crystal, symmetry, functional, conventional cell volume (32 atoms) [Å³]
SnPb3Se2Te2, Fmm2, r2SCAN, 1040